Simulation summary

CHGNet 0.3.0 (machine-learned potential) gives K2NiF4-type barium orthoplumbate a unit cell volume of 258.5 Å³ and a number of formula units Z of 2.

WC predicts that Ag3Cd (Pm-3m) has a unit-cell volume of 70.50 Å³ and a number of atoms in the cell of 4.

rVV10 predicts that C6H16O14 (P-1) has a conventional cell volume (Z = 1) of 265.4 Å³ and a volume per atom of 7.371 Å³.

PBEsol gives HfO8SiZr2 (P2/m) a unit cell volume of 137.1 Å³ and a number of formula units Z of 1.

r2SCAN-L gives Au2GaHf (P4/mmm) a cell volume V of 73.76 Å³, a number of atoms in the cell of 4 and a volume per atom of 18.44 Å³.

r2SCAN+rVV10 gives ordered Ga0.8Al0.2Sb (Imm2) a conventional cell volume (20 atoms) of 571.8 Å³.

r²SCAN predicts that Ga4SnSb2Te (Cm) has a conventional cell volume of 1419 Å³, a number of atoms in the cell of 48 and a volume per atom of 29.55 Å³.

PET-OMAD-S (machine-learned potential) gives lanthanum orthovanadate (I4_1/a) a conventional cell volume of 325.3 Å³ and a number of atoms in the cell of 24.

r²SCAN gives ordered Sn0.25Si0.75 (R3m) a unit-cell volume (hexagonal axes) of 281.8 Å³, a number of atoms in the cell of 12 and a volume per atom of 23.49 Å³.

r²SCAN gives Al6Cu5Ir (Pmmm) a unit cell volume (12 atoms) of 155.9 Å³.

PET-MAD-S 1.6 (machine-learned potential) gives AuSc3Si2Y3 (P-62m) a cell volume (Z = 1) of 208.2 Å³.

PET-OMAD-S (machine-learned potential) gives In5Nb2 (P4/mbm) a unit cell volume (14 atoms) of 295.7 Å³.